formula & symmetry & method & excess enthalpy over a mechanical mixture of P3m1 Hg₄Zn₂Se₃Te₃ and P3m1 Hg₄Zn₂Se₃S₃ [meV/atom] \\
\hline
Hg4Zn2Se3Te2S & Cm & DFT-r2SCAN & 5.814 \\